crystal; space group; theory; unit cell volume [Å³]; number of formula units Z
AgIn₂AsSe₂; Cc, monoclinic; r²SCAN; 678.7; 4